Calculated properties

tetragonal ZrO2(001)/SrRuO3(101) junction
functional: r2SCAN+rVV10
remark: this method missed its lab check
static permittivity of the film's bulk crystal along the normal: 18.1
electronic permittivity of the film's bulk crystal along the normal: 4.73